Compound  Space group  Method  Elastic constant (C46) [GPa]
Ga2Se5  C2/m  r²SCAN+rVV10  -1.3